Simulation summary

cubic SnNi₂U
functional: r2SCAN
magnetic moment: 0.00 μB/formula unit

cesium vanadium fluoride (Cs₂VF₄) in I4/mmm, No. 139
functional: SCAN+rVV10
total spin moment: 0.00 μB/formula unit

Fe-Pt-Pd compound FePt₄Pd in P4/mmm, No. 123
functional: HISS
total magnetic moment: 5.1 μB/formula unit

CsGaSe₂O₈ in C2/m, No. 12
functional: r²SCAN+rVV10
net magnetic moment: 0.00 μB/formula unit

lutetium iridium silicide (LuIrSi) in Pnma, No. 62
functional: r2SCAN
total magnetic moment: 0.00 μB/formula unit

AlBa₂AtO₆ in Fm3̄m, No. 225
functional: r2SCAN
total magnetic moment per formula unit: 0.00 μB

BiTeO₃I in P2₁/c, No. 14
functional: r²SCAN+rVV10
total magnetic moment: 0.00 μB per formula unit

TiCo2Si in Fm-3m
functional: r²SCAN+SOC
net magnetic moment per f.u.: 2.00 μB